First-principles data

DFT-HSE06 run on zinc-blende BAs (#216), diffusion of interstitial Hf, neutral charge state finished: ΔEm for 3D migration = 2.30 eV
RPA+ on r2SCAN's orbitals run on α-quartz SiO2, diffusion of interstitial H, 1- charge state (remark: this method missed its lab check) finished: migration energy Em parallel to [0 0 1] = 0.33 eV
DFT-HSE06 run on rutile TiO2, diffusion of interstitial Mn, 3+ charge state, unpaired electrons: 4 (remark: this method missed its lab check) finished: migration energy Em parallel to [0 0 1] = 0.57 eV
RPA+ on HSE06's orbitals run on polar orthorhombic HfO2, diffusion of interstitial Fe, neutral charge state, unpaired electrons: 2 (remark: this method missed its lab check) finished: migration energy Em parallel to [0 0 1] = 1.55 eV
DFT-r2SCAN run on ZnO, diffusion of interstitial Pd, 1+ charge state, unpaired electrons: 1 finished: migration energy barrier Em parallel to the (0 0 1) plane = 0.48 eV, three-dimensional diffusion barrier (upper limit) = 0.58 eV
r2SCAN on a learned potential's paths run on La2Zr2O7 (#227), V_La migration, ion charge: 3, path: the easiest finished: migration energy barrier = 2.66 eV
RPA+ on r2SCAN's orbitals run on bulk 2H-WS2, diffusion of interstitial B, 1- charge state (remark: r2SCAN's gap at that k-point is only 0.46 eV in one structure, and the RPA is unsure at small gaps; this method missed its lab check) finished: energy barrier for diffusion within the (0 0 1) plane = 1.46 eV
DFT-r2SCAN run on CaF2 (Fm-3m), Ti migration by the vacancy mechanism, fluorite-type, on Ca's site, paired with a vacancy of Ca, charge 0 finished: ΔEm for 3D migration = 1.59 eV